DFT results

* P212121 Ag2SiO3(010) on F-43m BP(110): r2SCAN+rVV10 with HSE06 band edges barrier height for holes going from Ag₂SiO₃ to BP -1.01 eV, barrier height for electrons going from BP to Ag₂SiO₃ -0.94 eV